Crystal & Space group & System & Method & Remark & Result \\
\hline
Sc$_{2}$Pd$_{5}$Bi$_{3}$ & No. 156 & - & r2SCAN+rVV10 & - & magnetization M 0.00 μB/atom \\
SrCaNBr & No. 186 & at the lattice parameters of SrCaNI & r2SCAN+D4 & - & lowest zone-centre optic mode frequency (negative when imaginary) 36.32 cm^-1; one-third of the trace of the high-frequency dielectric tensor 4.448; orientationally averaged refractive index in the long-wavelength limit 2.109; birefringence n$_{∥}$ − n$_{⊥}$ relative to the optic axis -0.049 \\
Cu2HgSnTe2S2 & P1 & (111) surface & r2SCAN+rVV10 & may be polar & E$_{surf}$ 0.51 J/m2 \\
X2-erbium monosilicate & - & - & r2SCAN & - & ratio of bulk to shear moduli (K/G) 1.49; v$_{l}$ 5.19 km/s; shear-wave speed c$_{s}$ 3.09 km/s; average speed of sound 3.42 km/s; Debye temperature 433 K; minimum phonon thermal conductivity 1.1 W/(m·K) \\
MgY$_{2}$Au & No. 123 & - & MACE-MPA-0 (machine-learned potential) & - & Hill shear modulus 24.56 GPa; aggregate Young's modulus Y (VRH) 63.77 GPa; C11 87.42 GPa; C12 47.32 GPa; C13 42.37 GPa; C33 54.34 GPa \\
Ho$_{2}$HfS$_{5}$ & No. 62 & evaluated at temperature T = 600 K & r2SCAN & - & lattice thermal conductivity along the a axis within a single 100 nm grain 1.1 W/(m·K); lattice thermal conductivity along the b axis within a single 100 nm grain 1.4 W/(m·K); lattice thermal conductivity along the c axis within a single 100 nm grain 1.4 W/(m·K) \\
iron digermanide (FeGe$_{2}$) & No. 225 & - & r2SCAN & - & average volume per atom 16.1 Å³/atom \\
La$_{6}$Sb$_{4}$O$_{12}$Se$_{3}$ & No. 227 & evaluated at temperature T = 300 K & r2SCAN & - & cubic anharmonic force as a percentage of the harmonic force at classical thermal displacements 16; 4ph percentage of the scattering rate of heat-carrying modes 13; percent of lattice heat conduction due to interband phonon tunneling 29 \\
PtGeO$_{4}$ & No. 12 & - & r2SCAN+rVV10 & - & electron effective mass parallel to the layers 0.53 mₑ; electron density-of-states effective mass 0.87 mₑ; effective density of states for electrons at room temperature 2e+19 per cm³; energy distance from the lowest conduction band to the next 1.15 eV; hole effective mass m$_{p}$* 2.1 mₑ; effective mass of holes within the layers 1.9 mₑ \\
TaNb$_{3}$B$_{3}$C & No. 8 & - & HSE06 & - & E$_{form}$ -0.69 eV/atom \\
KTl3I4 & Cmmm & - & r2SCAN-L & - & average volume per atom 44.2 Å³/atom \\
CsCuF$_{6}$ & No. 148 & under biaxial strain of +1.5% in the (10$\bar{1}$0) plane, other dimensions fixed & DD-RSH-CAM & - & calculated E$_{g}$ (direct) 6.286 eV \\
Y2TiMoO8 & I-4 & hole carriers & HSE06+SOC & - & thermoelectric power at 600 K and a carrier density of 1e+18 cm⁻³ 834 uV/K; thermoelectric power at 600 K and a carrier density of 1e+19 cm⁻³ 635 uV/K; thermoelectric power at 600 K and a carrier density of 1e+20 cm⁻³ 437 uV/K; thermoelectric power at 600 K and a carrier density of 1e+21 cm⁻³ 240 uV/K \\
Y$_{2}$MgGe$_{2}$ & No. 127 & hole carriers & r2SCAN+SOC & The undoped crystal's own electrons and holes change the coefficient by 10 μV/K or more up to 10²¹ per cm³ at 300 K, up to 10²¹ at 600 K and up to 10²¹ at 900 K, and the second set's often at heavier doping and lower temperature too. Those values hang on the overlap, and on giving electrons and holes the same relaxation time. r2SCAN can close a real gap. HSE06 gives these bands no gap & thermoelectric power at 900 K and a carrier density of 1e+18 cm⁻³ 7 uV/K; thermoelectric power at 900 K and a carrier density of 1e+19 cm⁻³ 7 uV/K; thermoelectric power at 900 K and a carrier density of 1e+20 cm⁻³ 7 uV/K; thermoelectric power at 900 K and a carrier density of 1e+21 cm⁻³ 7 uV/K \\
Tl$_{2}$PbHgO$_{2}$ & No. 11 & - & r2SCAN+rVV10 shifted to the HSE06 gap & - & refractive index nearly perpendicular to (100) at a wavelength of 589 nm 3.39; b-axis refractive index at 589 nm 3.49; n at 589 nm along the indicatrix axis 5° from the crystallographic c axis 3.74 \\
yttrium heptatantalate (YTa$_{7}$O$_{19}$) & No. 188 & - & r2SCAN & - & orientation-averaged linear expansion coefficient α(300 K) 5.8 ppm/K; mean coefficient of linear thermal expansion from 300 to 1000 K 6.9 ppm/K; direction-averaged linear thermal expansivity at room temperature from a full quasi-harmonic calculation 6.3 ppm/K; average Gruneisen parameter at room temperature 1.38; rate of pressure rise with temperature at constant volume at room temperature 3.5 MPa/K; zero-point lattice expansion ΔV/V 0.55 % of volume \\